ordered Ba$_{0.5}$Ca$_{1.5}$ZnN$_{2}$ (Amm2)
functional: LDA
unit cell volume: 336.4 Å³
number of atoms in the cell: 20

LaCoPb (P4/nmm)
functional: TM
remark: doubtful
unit cell volume: 148.0 Å³
number of atoms in the cell: 6
volume per atom: 24.67 Å³

PbWO$_{4}$ (P2$_{1}$/m)
functional: HSE06
unit cell volume: 260.5 Å³
number of atoms in the cell: 12

GeS2O6 (P21/c)
functional: r2SCAN
unit cell volume (18 atoms): 234.4 Å³

AgCu2Sn (Cmcm)
functional: PET-OMAD-S (machine-learned potential)
unit cell volume (Z = 4): 244.6 Å³

CaPb$_{3}$ (Pm$\bar{3}$m)
functional: RPBE
unit cell volume: 127.2 Å³
number of atoms in the cell: 4

MgMn$_{3}$Ni$_{4}$ (Im$\bar{3}$m)
functional: r2SCAN
unit cell volume: 201.4 Å³
number of formula units Z: 2

WSSe (P3m1)
functional: GFN1-xTB (tight binding)
unit cell volume: 213.8 Å³
number of formula units Z: 4

HfCuPtPd (Pmmm)
functional: r2SCAN
unit cell volume: 61.87 Å³
number of formula units Z: 1

Ga3NP2 (Imm2)
functional: PET-OMat-S (machine-learned potential)
unit cell volume (12 atoms): 208.9 Å³
volume per atom: 17.41 Å³

hexagonal LaCl$_{3}$ (P6$_{3}$/m)
functional: LDA
unit cell volume (8 atoms): 198.3 Å³

CeEr$_{2}$YN$_{4}$ (P2/m)
functional: r2SCAN
unit cell volume: 117.7 Å³
number of atoms in the cell: 8

Ba$_{2}$BiMnO$_{6}$ (Fm$\bar{3}$m)
functional: r2SCAN
unit cell volume: 558.8 Å³
number of atoms in the cell: 40

CaPb$_{3}$Se$_{4}$ (Cmmm)
functional: r2SCAN
unit cell volume: 460.5 Å³
number of atoms in the cell: 16
volume per atom: 28.78 Å³

MgTaPt$_{2}$ (P4/mmm)
functional: LDA
unit cell volume (Z = 1): 60.91 Å³

CrCo$_{2}$B$_{4}$ (Immm)
functional: r2SCAN
unit cell volume (14 atoms): 105.8 Å³

CdZnSe$_{2}$ (R3m)
functional: PBEsol
unit cell volume (hexagonal axes): 303.0 Å³
number of formula units Z: 3

B$_{2}$AsSb (P$\bar{4}$m2)
functional: PET-OMat-S (machine-learned potential)
unit cell volume: 64.61 Å³
number of formula units Z: 1
volume per atom: 16.15 Å³

Hf$_{3}$P$_{4}$ (Amm2)
functional: r2SCAN+rVV10
unit cell volume: 2444 Å³
number of formula units Z: 20

Cr$_{2}$Be$_{3}$B (P6$_{3}$/mmc)
functional: r2SCAN
unit cell volume (Z = 2): 98.88 Å³

PtThSe (P4/nmm)
functional: r2SCAN
unit cell volume (6 atoms): 140.8 Å³

ThMg$_{2}$CrC$_{2}$N$_{2}$ (P6$_{3}$/mmc)
functional: PBEsol
unit cell volume (16 atoms): 195.0 Å³

chalcopyrite AgInSe$_{2}$
functional: r2SCAN
unit cell volume (16 atoms): 449.1 Å³

Al$_{4}$NP$_{2}$As (Pm)
functional: HSE06
unit cell volume: 143.5 Å³
number of atoms in the cell: 8